Simulation summary

r²SCAN + spin-orbit coupling predicts that electron transport in β-strontium aluminate (P6_3, #173) has a thermoelectric power (TEP) at 300 K with doping of 1e+18 per cubic centimetre of -386 uV/K, a thermoelectric power (TEP) at 300 K with doping of 1e+19 per cubic centimetre of -197 uV/K and a thermoelectric power (TEP) at 300 K with doping of 1e+20 per cubic centimetre of -60 uV/K.